## H4Si9O16 in I-4, #82
r²SCAN+rVV10 results
bulk modulus: 5 GPa

## intermetallic LaNb2Ga4 in I4/mmm, #139
r2SCAN meta-GGA results
bulk modulus: 116 GPa

## intermetallic Ca4RhGa3 in Pmm2, #25
r2SCAN meta-GGA results
bulk modulus: 42 GPa

## intermetallic TiWCu in P4/nmm, #129
r2SCAN meta-GGA results
bulk modulus: 194 GPa